Simulation summary

CdRa₃Ge₂O₈ (space group P-3m1)
functional: r2SCAN
volume of the conventional unit cell: 233.8 Å³
number of atoms in the cell: 14
volume per atom: 16.70 Å³

Cd₂MgS₂Se (space group P1)
functional: PET-OMAD-S (machine-learned potential)
conventional cell volume (12 atoms): 238.5 Å³

Au₂Zr₃ (space group I4/mmm)
functional: HISS+SOC
volume of the unit cell: 206.2 Å³
number of formula units Z: 2
volume per atom: 20.62 Å³

CuAlSnS4 (space group I-4)
functional: r2SCAN
conventional cell volume: 306.7 Å³
number of atoms in the cell: 14

HfN (space group P6₃/mmc)
functional: r2SCAN
unit cell volume: 47.96 Å³
number of atoms in the cell: 4

YSiGe (space group P6₃/mmc)
functional: r2SCAN
volume of the unit cell (Z = 2): 122.3 Å³
volume per atom: 20.38 Å³

Cd₃SSeTe (space group Imm2)
functional: Stillinger-Weber (force field)
unit cell volume: 343.7 Å³
number of atoms in the cell: 12
volume per atom: 28.64 Å³

Co₄CN (space group Fdd2)
functional: PET-OMat-S (machine-learned potential)
unit-cell volume: 439.1 Å³
number of formula units Z: 8